## LiPt$_2$Ga (space group I4/mmm)
r²SCAN results
ρ: 14.26 g/cm3
atomization energy per atom: 4.74 eV/atom
DOS(E$_F$): 0.20 per eV per atom

## Sn$_4$SeBr$_6$ (space group Cm)
r2SCAN+rVV10 results
ρ: 5.15 g/cm3
E$_{hull}$ (compound itself excluded from the hull): 34 meV per atom
atomization energy per atom: 3.05 eV/atom

## CsCl-type RhGa
r²SCAN results
ρ: 10.59 g/cm3
atomization energy per atom: 4.87 eV/atom
DOS(E$_F$): 0.30 per eV per atom

## HfNb2N3 (space group I4/mmm)
PBEsol results
ρ: 10.38 g/cm3
mean nearest-neighbour distance: 2.172 Å
a-axis length: 3.120 Å
c: 13.36 Å
Nb-site bond length averaged over the 6 nearest neighbours: 2.227 Å